Computed values

Crystal, Symmetry, Theory, Result
chalcopyrite CuAlSe2, -, r2SCAN+rVV10, unit-cell volume (16 atoms) 341.6 Å³; volume per atom 21.35 Å³
tetragonal Bi2RuScO6, P4/mmm, SevenNet-l3i5 (machine-learned potential), unit-cell volume (10 atoms) 130.5 Å³
HgAl2Se4, P-42m, B1WC, unit-cell volume (Z = 1) 175.9 Å³; volume per atom 25.13 Å³
HfTaCN, P3m1, GGA-PBE, unit-cell volume 45.98 Å³; number of atoms in the cell 4
orthorhombic LaCrSi2, Cmcm, r²SCAN, unit-cell volume (Z = 4) 316.2 Å³
hexagonal Ca2Co12Si7, P-6, r²SCAN, unit-cell volume (21 atoms) 260.4 Å³
hexagonal Mn4MoN5, P6_3/mmc, r²SCAN, unit-cell volume 189.8 Å³; number of formula units Z 2
MgHfIrZn, F-43m, optPBE-vdW, unit-cell volume 270.9 Å³; number of atoms in the cell 16
Ru2Si3, Pbcn, HSE06+D3, unit-cell volume 522.0 Å³; number of formula units Z 8; volume per atom 13.05 Å³
cubic MgPd2Tl, Fm-3m, r²SCAN, unit-cell volume 275.0 Å³; number of formula units Z 4
trigonal InAlSb2, P3m1, BLYP, unit-cell volume 421.2 Å³; number of atoms in the cell 12
HgBe3Te4, Amm2, GGA-PBEsol, unit-cell volume (Z = 2) 401.2 Å³
monoclinic La6As2P3Te, C2/m, MACE-MPA-0 (machine-learned potential), unit-cell volume 705.5 Å³; number of formula units Z 2
trigonal LaFeMoO6, P3, r2SCAN+U, unit-cell volume 120.4 Å³; number of formula units Z 1; volume per atom 13.38 Å³
hexagonal ScNi2Se3F, P-6m2, GGA-PBEsol, unit-cell volume 106.2 Å³; number of formula units Z 1
trigonal MgCd3Cu6Si2, P3m1, MACE-MPA-0 (machine-learned potential), unit-cell volume 178.3 Å³; number of formula units Z 1; volume per atom 14.86 Å³